DFT results

At the DFT-r2SCAN level, Tl2MoO4 [C2] shows a largest shear thickness coupling k2 of 2.7 %. At the r²SCAN+rVV10 and r²SCAN level, SbPS [P1] shows a largest shear thickness coupling k2 of 10.5 %, a largest clamped film e31f of 0.47 C/m² and a largest harvesting figure of 1.9 GPa. According to DFT-r2SCAN, Na2MgGeO4 [Pc] has a largest shear thickness coupling k2 of 22.1 %, a largest clamped film e31f of 1.00 C/m² and a largest harvesting figure of 16.6 GPa. According to r²SCAN+rVV10 and r²SCAN, Ga3AsSe3 [Cm] has a largest shear thickness coupling k2 of 1.0 %, a largest clamped film e31f of 0.15 C/m² and a largest harvesting figure of 0.24 GPa. At the DFT-r2SCAN level, MgP2 [Pna2_1] shows a largest shear thickness coupling k2 of 0.7 %, a largest clamped film e31f of 0.11 C/m² and a largest harvesting figure of 0.16 GPa. At the r²SCAN+rVV10 and r²SCAN level, YAsS3 [Ama2] shows a largest shear thickness coupling k2 of 2.1 %, a largest clamped film e31f of 0.35 C/m² and a largest harvesting figure of 1.6 GPa. According to DFT-r2SCAN, GaHfSbO6 [P4_2nm] has a largest shear thickness coupling k2 of 0.6 %, a largest clamped film e31f of 0.39 C/m² and a largest harvesting figure of 1.1 GPa. According to DFT-r2SCAN, ordered Mg0.5Hg0.5S [Pna2_1] has a largest shear thickness coupling k2 of 5.8 %, a largest clamped film e31f of 0.54 C/m² and a largest harvesting figure of 2.8 GPa. At the DFT-r2SCAN level, Hf2Pd2AlSb [I-42d] shows a largest shear thickness coupling k2 of 0.7 %, a largest clamped film e31f of 0.32 C/m² and a largest harvesting figure of 0.51 GPa. At the DFT-r2SCAN level, Ca4Ta6O19 [I23] shows a largest shear thickness coupling k2 of 12.7 %, a largest clamped film e31f of 1.64 C/m² and a largest harvesting figure of 7.8 GPa. According to r²SCAN and HSE06, åkermanite-type Sr2CuSi2O7 has a largest shear thickness coupling k2 of 1.6 %, a largest clamped film e31f of 0.26 C/m² and a largest harvesting figure of 0.9 GPa.